First-principles data

We ran r2SCAN+rVV10 on CdH$_{2}$SeBr$_{2}$ in Cmc2$_{1}$ and found that its electrons per atom (filled shells, Br 4p) is 5.6 and its band centre from the valence band top (filled shells, Br 4p) is -1.17 eV. We ran r2SCAN+rVV10 on Li3Pb2NpSe6 in C2/m and found that its electrons per atom (filled shells, Pb 6s) is 1.9, its band centre from the Fermi level (filled shells, Pb 6s) is -6.93 eV, its electrons per atom (filled shells, Pb 6p) is 1.6, its electrons per atom (filled shells, Np 6d) is 2.3, its electrons per atom (filled shells, Np 5f) is 3.9 and its band centre from the Fermi level (filled shells, Np 5f) is -0.95 eV. When Hf2ZrAs in Cmcm is calculated with r2SCAN meta-GGA, the electrons per atom (filled shells, As 4p) is 3.7 and the band centre from the Fermi level (filled shells, As 4p) is -4.22 eV. We ran r2SCAN meta-GGA on Sn$_{3}$La$_{5}$N in C2/m and found that its electrons per atom (filled shells, Sn 5p) is 3.0, its band centre from the Fermi level (filled shells, Sn 5p) is -1.28 eV, its electrons per atom (filled shells, N 2p) is 4.0 and its band centre from the Fermi level (filled shells, N 2p) is -2.66 eV. We ran r2SCAN meta-GGA on LiCe2In3 in P63/mmc and found that its electrons per atom (filled shells, In 5p) is 2.2 and its band centre from the Fermi level (filled shells, In 5p) is -2.05 eV. When NH$_{4}$Te$_{2}$·NH$_{3}$ in P1 is calculated with r2SCAN+rVV10, the electrons per atom (filled shells, N 2p) is 4.3, the band centre from the Fermi level (filled shells, N 2p) is -8.09 eV, the electrons per atom (filled shells, H 1s) is 0.5, the band centre from the Fermi level (filled shells, H 1s) is -8.94 eV, the electrons per atom (filled shells, Te 5s) is 1.9 and the band centre from the Fermi level (filled shells, Te 5s) is -10.77 eV. We ran r2SCAN+rVV10 on UCeNa$_{2}$Se$_{4}$ in P2/m and found that its electrons per atom (filled shells, Ce 5d) is 1.8, its electrons per atom (filled shells, Ce 4f) is 1.2, its band centre from the valence band top (filled shells, Ce 4f) is -0.55 eV, its electrons per atom (filled shells, U 6d) is 2.0, its electrons per atom (filled shells, U 5f) is 3.2 and its band centre from the valence band top (filled shells, U 5f) is -0.30 eV. When PaAgSiO$_{5}$ in C2/c is calculated with r2SCAN meta-GGA, the electrons per atom (filled shells, Ag 4d) is 9.9, the band centre from the valence band top (filled shells, Ag 4d) is -1.32 eV, the electrons per atom (filled shells, Pa 6d) is 1.6, the band centre from the valence band top (filled shells, Pa 6d) is -3.90 eV, the electrons per atom (filled shells, Pa 5f) is 1.5 and the band centre from the valence band top (filled shells, Pa 5f) is -2.56 eV. When NbInBi$_{2}$O$_{7}$ in Imma is calculated with r2SCAN meta-GGA, the electrons per atom (filled shells, Bi 6s) is 1.8, the band centre from the valence band top (filled shells, Bi 6s) is -8.36 eV, the electrons per atom (filled shells, Bi 6p) is 1.2, the band centre from the valence band top (filled shells, Bi 6p) is -3.80 eV, the electrons per atom (filled shells, In 5s) is 0.5 and the band centre from the valence band top (filled shells, In 5s) is -4.89 eV. When Ta3RhIr2 in P4/mmm is calculated with r2SCAN meta-GGA, the electrons per atom (filled shells, Ta 5d) is 3.9, the band centre from the Fermi level (filled shells, Ta 5d) is -2.85 eV, the electrons per atom (filled shells, Rh 4d) is 8.2, the band centre from the Fermi level (filled shells, Rh 4d) is -3.10 eV, the electrons per atom (filled shells, Ir 5d) is 7.9 and the band centre from the Fermi level (filled shells, Ir 5d) is -3.46 eV. We ran r2SCAN meta-GGA on Au$_{4}$Ag$_{4}$Pd in I4/mmm and found that its electrons per atom (filled shells, Pd 4d) is 9.5, its band centre from the Fermi level (filled shells, Pd 4d) is -2.17 eV, its electrons per atom (filled shells, Ag 4d) is 9.9, its band centre from the Fermi level (filled shells, Ag 4d) is -4.56 eV, its electrons per atom (filled shells, Au 5d) is 9.8 and its band centre from the Fermi level (filled shells, Au 5d) is -4.21 eV. When Pt$_{4}$Ir$_{2}$Rh$_{3}$ in C2/m is calculated with r2SCAN meta-GGA, the electrons per atom (filled shells, Rh 4d) is 8.2, the band centre from the Fermi level (filled shells, Rh 4d) is -3.03 eV, the electrons per atom (filled shells, Ir 5d) is 7.8, the band centre from the Fermi level (filled shells, Ir 5d) is -3.68 eV, the electrons per atom (filled shells, Pt 5d) is 8.8 and the band centre from the Fermi level (filled shells, Pt 5d) is -3.95 eV. When Cu$_{8}$Sc$_{3}$Ca in P3m1 is calculated with r2SCAN meta-GGA, the electrons per atom (filled shells, Sc 3d) is 1.9, the band centre from the Fermi level (filled shells, Sc 3d) is -1.93 eV, the electrons per atom (filled shells, Cu 3d) is 9.7 and the band centre from the Fermi level (filled shells, Cu 3d) is -3.22 eV. When Sc4Rh2PtIn in R-3m is calculated with r2SCAN meta-GGA, the electrons per atom (filled shells, In 5s) is 1.3, the band centre from the Fermi level (filled shells, In 5s) is -6.32 eV, the electrons per atom (filled shells, In 5p) is 2.7 and the band centre from the Fermi level (filled shells, In 5p) is -2.60 eV. We ran r2SCAN meta-GGA on Ni$_{2}$TiP$_{2}$ in P$\bar{3}$m1 and found that its electrons per atom (filled shells, Ti 3d) is 3.0, its band centre from the Fermi level (filled shells, Ti 3d) is -2.47 eV, its electrons per atom (filled shells, Ni 3d) is 8.8, its band centre from the Fermi level (filled shells, Ni 3d) is -2.69 eV, its electrons per atom (filled shells, P 3p) is 3.9 and its band centre from the Fermi level (filled shells, P 3p) is -4.79 eV. We ran r2SCAN meta-GGA on PdPt$_{7}$Ge$_{2}$Bi$_{2}$ in I4/mmm and found that its electrons per atom (filled shells, Pd 4d) is 9.2, its band centre from the Fermi level (filled shells, Pd 4d) is -2.81 eV, its electrons per atom (filled shells, Pt 5d) is 9.0, its band centre from the Fermi level (filled shells, Pt 5d) is -3.28 eV, its electrons per atom (filled shells, Ge 4s) is 1.5 and its band centre from the Fermi level (filled shells, Ge 4s) is -8.81 eV. When AgIrTeO6 in P-31c is calculated with r2SCAN meta-GGA, the electrons per atom (filled shells, Te 5p) is 1.3, the band centre from the valence band top (filled shells, Te 5p) is -6.76 eV, the electrons per atom (filled shells, O 2p) is 4.9 and the band centre from the valence band top (filled shells, O 2p) is -4.24 eV. When C6H3ClF3NO in P21/c is calculated with r2SCAN+rVV10, the electrons per atom (filled shells, N 2p) is 3.5, the band centre from the valence band top (filled shells, N 2p) is -6.28 eV, the electrons per atom (filled shells, Cl 3p) is 5.0, the band centre from the valence band top (filled shells, Cl 3p) is -3.25 eV, the electrons per atom (filled shells, F 2p) is 5.1 and the band centre from the valence band top (filled shells, F 2p) is -6.05 eV. When CoC2O4·4H2O in P-1 is calculated with r2SCAN+U+rVV10, the electrons per atom (filled shells, O 2p) is 4.9 and the band centre from the valence band top (filled shells, O 2p) is -4.15 eV. When AlZnNb in Imma is calculated with r2SCAN meta-GGA, the electrons per atom (filled shells, Nb 4d) is 4.5, the band centre from the Fermi level (filled shells, Nb 4d) is -1.88 eV, the electrons per atom (filled shells, Zn 3d) is 9.9, the band centre from the Fermi level (filled shells, Zn 3d) is -7.84 eV, the electrons per atom (filled shells, Al 3p) is 2.7 and the band centre from the Fermi level (filled shells, Al 3p) is -3.77 eV. We ran r2SCAN meta-GGA on InRu$_{2}$CoSc$_{4}$ in R$\bar{3}$m and found that its electrons per atom (filled shells, In 5s) is 1.2, its band centre from the Fermi level (filled shells, In 5s) is -6.29 eV, its electrons per atom (filled shells, In 5p) is 2.6 and its band centre from the Fermi level (filled shells, In 5p) is -2.33 eV. When HfNTe in Pmmn is calculated with r2SCAN+rVV10, the electrons per atom (filled shells, Hf 5d) is 2.2, the band centre from the Fermi level (filled shells, Hf 5d) is -3.69 eV, the electrons per atom (filled shells, N 2p) is 4.1, the band centre from the Fermi level (filled shells, N 2p) is -3.47 eV, the electrons per atom (filled shells, Te 5s) is 1.9 and the band centre from the Fermi level (filled shells, Te 5s) is -10.42 eV. We ran r2SCAN meta-GGA on Pd$_{3}$Mg$_{2}$Sc$_{3}$ in P6$_{3}$/mcm and found that its electrons per atom (filled shells, Sc 3d) is 1.8, its band centre from the Fermi level (filled shells, Sc 3d) is -1.74 eV, its electrons per atom (filled shells, Pd 4d) is 9.4 and its band centre from the Fermi level (filled shells, Pd 4d) is -3.57 eV. When BiSb$_{9}$ in Cm is calculated with r2SCAN+rVV10, the electrons per atom (filled shells, Bi 6s) is 1.9, the band centre from the Fermi level (filled shells, Bi 6s) is -11.31 eV, the electrons per atom (filled shells, Bi 6p) is 3.0, the band centre from the Fermi level (filled shells, Bi 6p) is -3.39 eV, the electrons per atom (filled shells, Sb 5s) is 1.8 and the band centre from the Fermi level (filled shells, Sb 5s) is -9.49 eV. When PdHgRb$_{2}$Cl$_{6}$ in I4/mmm is calculated with r2SCAN+rVV10, the electrons per atom (filled shells, Rb 4p) is 6.0, the band centre from the valence band top (filled shells, Rb 4p) is -10.21 eV, the electrons per atom (filled shells, Hg 5d) is 9.9, the band centre from the valence band top (filled shells, Hg 5d) is -6.72 eV, the electrons per atom (filled shells, Pd 4d) is 8.7 and the band centre from the valence band top (filled shells, Pd 4d) is -2.13 eV. When NbPbRbSe$_{4}$ in P2$_{1}$/m is calculated with r2SCAN+rVV10, the electrons per atom (filled shells, Se 4p) is 4.6 and the band centre from the valence band top (filled shells, Se 4p) is -1.66 eV. We ran r2SCAN meta-GGA on RhFeLaGe$_{2}$ in I$\bar{4}$m2 and found that its electrons per atom (filled shells, La 5d) is 2.2, its band centre from the Fermi level (filled shells, La 5d) is -2.74 eV, its electrons per atom (filled shells, La 4f) is 0.2, its band centre from the Fermi level (filled shells, La 4f) is -2.00 eV, its electrons per atom (filled shells, Fe 3d) is 6.6 and its band centre from the Fermi level (filled shells, Fe 3d) is -3.04 eV. We ran r2SCAN meta-GGA on Y$_{2}$Ge$_{9}$ in Pmmn and found that its electrons per atom (filled shells, Y 4d) is 2.1, its band centre from the Fermi level (filled shells, Y 4d) is -2.90 eV, its electrons per atom (filled shells, Ge 4s) is 1.4, its band centre from the Fermi level (filled shells, Ge 4s) is -8.52 eV, its electrons per atom (filled shells, Ge 4p) is 2.6 and its band centre from the Fermi level (filled shells, Ge 4p) is -3.62 eV. When SrV(AsO4)2 in C2/m is calculated with r2SCAN+U, the electrons per atom (filled shells, V 3d) is 2.9, the band centre from the valence band top (filled shells, V 3d) is -3.27 eV, the electrons per atom (filled shells, As 4s) is 0.5, the band centre from the valence band top (filled shells, As 4s) is -9.14 eV, the electrons per atom (filled shells, As 4p) is 1.2 and the band centre from the valence band top (filled shells, As 4p) is -5.37 eV. We ran r2SCAN+rVV10 on Y$_{10}$C$_{3}$Bi$_{4}$ in I4/mmm and found that its electrons per atom (filled shells, Y 4d) is 2.1, its electrons per atom (filled shells, C 2p) is 3.3, its band centre from the Fermi level (filled shells, C 2p) is -2.76 eV, its electrons per atom (filled shells, Bi 6s) is 1.6, its band centre from the Fermi level (filled shells, Bi 6s) is -11.79 eV and its electrons per atom (filled shells, Bi 6p) is 3.8. We ran r2SCAN+rVV10 on C10H10Cl2N2Pd in C2/c and found that its electrons per atom (filled shells, N 2p) is 3.5, its band centre from the valence band top (filled shells, N 2p) is -5.41 eV, its electrons per atom (filled shells, H 1s) is 0.7, its band centre from the valence band top (filled shells, H 1s) is -6.13 eV, its electrons per atom (filled shells, Pd 4d) is 8.7 and its band centre from the valence band top (filled shells, Pd 4d) is -1.52 eV. We ran r2SCAN meta-GGA on ZnPtLa in Pnma and found that its electrons per atom (filled shells, La 5d) is 2.4, its band centre from the Fermi level (filled shells, La 5d) is -2.66 eV, its electrons per atom (filled shells, La 4f) is 0.2, its band centre from the Fermi level (filled shells, La 4f) is -2.14 eV, its electrons per atom (filled shells, Pt 5d) is 9.1 and its band centre from the Fermi level (filled shells, Pt 5d) is -3.40 eV.